Simulation summary

## PtAu2Cu9 (space group P-3m1)
WC results
unit cell volume: 152.3 Å³
number of atoms in the cell: 12

## ZnCd3Se4 (space group P3m1, trigonal)
HISS results
unit cell volume: 216.2 Å³
number of formula units Z: 1

## SnMnZn2O6 (space group P1, triclinic)
r²SCAN+U+rVV10 results
unit cell volume (Z = 8): 868.8 Å³

## SnCsH (space group Ama2, orthorhombic)
r2SCAN results
unit cell volume (12 atoms): 413.4 Å³
volume per atom: 34.45 Å³

## GaAl3P3Sb (space group Amm2, orthorhombic)
r²SCAN+rVV10+SOC results
unit cell volume: 357.0 Å³
number of formula units Z: 2
volume per atom: 22.31 Å³

## Zn2GeSiN4 (space group I-4, tetragonal)
HSE06 results
unit cell volume: 172.3 Å³
number of formula units Z: 2

## As2S3 (space group P2_1/m, monoclinic)
rev-vdW-DF2 results
unit cell volume: 220.3 Å³
number of formula units Z: 2

## nisbite (NiSb2)
r2SCAN results
unit cell volume (Z = 2): 126.8 Å³